Computed values

Task: estimate the DFT-HSE06 result for Ga in place of Si at the interface of SiO2 on Si(001), rough model (1.69×10¹⁴ per cm²) (remark: energies inside the insulator are largely the cost of charging the slab; an idealized interface; this method failed its lab check).
Answer: energy on the substitutional site in the interior of Si relative to the main interface site 0.23 eV, site energy when replacing a host atom in the third silicon atomic layer, with the main interface site taken as zero 0.00 eV and dopant energy on the Si lattice site in the second Si atomic layer from the interface, relative to the primary interface site 0.10 eV

Task: estimate the DFT (LDA) result for Ga5NAs2Sb2 in R3m.
Answer: computed energy gap 0.00 eV

Q: What does DFT-r2SCAN give for K2BaO2 in P-3m1?
A: The computed lowest direct band-gap energy E_dir is 3.111 eV.

Task: estimate the r2SCAN+rVV10 result for Ba2AuAs in R-3m.
Answer: mass per unit volume 6.15 g/cc, energy relative to the most stable decomposition products 95 meV/atom and atomization energy per atom 3.89 eV/atom

Task: estimate the DFT-r2SCAN result for RhSi3P2 in P1 (remark: signs depend on the cell's orientation).
Answer: piezoelectric matrix element e31 (stress-charge form) -0.02 C/m2, piezoelectric matrix element e32 (stress-charge form) 0.01 C/m2, piezoelectric matrix element e33 (stress-charge form) -0.03 C/m2, piezoelectric matrix element e34 (stress-charge form) -0.05 C/m2, piezoelectric matrix element e35 (stress-charge form) -0.04 C/m2 and piezoelectric matrix element e36 (stress-charge form) -0.04 C/m2

Q: What does r2SCAN+U give for the neutral v_V defect in ZnV3O(PO4)3 in P2_1?
A: The ΔM_tot per vacancy is -5 Bohr magnetons.

Task: estimate the DFT-r2SCAN result for Zr2Co2In in P4/mbm.
Answer: Zr-site Vzz 7.93 ×10²¹ V/m², quadrupole asymmetry parameter for zirconium 0.32, unsigned quadrupole coupling constant (QCC) of Zr 33.7 MHz, highest ν_NQR(Zr) 9.93 MHz, Co-site Vzz -4.29 ×10²¹ V/m² and quadrupole asymmetry parameter for cobalt 0.06

Task: estimate the r2SCAN + spin-orbit coupling result for P4O3S6 in P21/m.
Answer: r2SCAN band gap with spin-orbit coupling 3.35 eV

Q: What does r2SCAN+U give for SrCr3O(PO4)3 in P2_1/m?
A: The effective valence band density of states (300 K) is 5.1e+20 cm^-3, the spacing between the uppermost valence band and the next one of like spin is 0.81 eV and the energy separation between the spin-up and spin-down valence-band maxima is 0.54 eV.

Task: estimate the DFT-r2SCAN result for Y2ScAl6 in P6/mmm.
Answer: C11 188 GPa, C12 41.1 GPa, C13 47.2 GPa, C33 106 GPa and C44 80.7 GPa

Q: What does r2SCAN+rVV10 give for TlNb2PS10 in Pc?
A: The Tl-site Vzz is 15.4 ×10²¹ V/m², the quadrupole asymmetry parameter for thallium is 0.92, the P-site Vzz is -2.67 ×10²¹ V/m² and the quadrupole asymmetry parameter for phosphorus is 0.64.

Task: estimate the DFT-r2SCAN result for U2N2S in P-3m1.
Answer: ρλ along the worst axis 633 ×10⁻¹⁶ Ω m²